Computed values

Crystal  Symmetry  System  Theory  Remark  min. stable charge state [e]
cassiterite (SnO2)  -  Sb–N defect pair (SbSn–NO)  DFT-HSE06  shallow levels aren't counted  0
hexagonal La2O3  P-3m1  interstitial O  DFT-HSE06  shallow levels aren't counted  -2